DFT results

1. Cd3O2S (space group Cc), interstitial H: HSE06 (0/1+) CTL above the VBM 1.13 eV, (0/1+) CTL below the CBM 0.01 eV